Fe3Pd4 (space group No. 139) / phonons alone in PBEsol, with the spins held in order, at 300 K / phonon-limited electrical resistivity at 300 K: 2.82 μΩ-cm / electron mean free path due to electron-phonon scattering at 300 K: 60.7 nm
RhRuScTi (space group No. 216), spin-orbit: if heavy / phonons alone in r²SCAN, at 300 K / phonon-limited electrical resistivity at 300 K: 19.20 μΩ-cm / electronic mean free path ℓ at T = 300 K from r²SCAN, with any spin–orbit coupling correction included: 23.6 nm
C3GaTi4 MAX phase, spin-orbit: if heavy / phonons alone in r²SCAN, at 300 K / phonon-limited electrical resistivity at 300 K: 19.20 μΩ-cm / electronic mean free path ℓ at T = 300 K from r²SCAN, with any spin–orbit coupling correction included: 13.4 nm